Ba2Sr3Pd2 (No. 12) / r2SCAN meta-GGA / Vzz(Ba) -4.33 ×10²¹ V/m² / Ba-site field-gradient asymmetry parameter 0.99 / magnitude of e²qQ/h at the Ba site 24.7 MHz / frequency of the uppermost Ba NQR line 14.2 MHz / Vzz(Pd) -5.40 ×10²¹ V/m² / Pd-site field-gradient asymmetry parameter 0.68
amorphous Ti0.65Ga0.13La0.12Hf0.1O1.875 / r2SCAN+rVV10 (remark: a learned potential made the glass; this method failed its lab check; its conductivities tend to be low) / kAF (T = 600 K) 1.20 W/m·K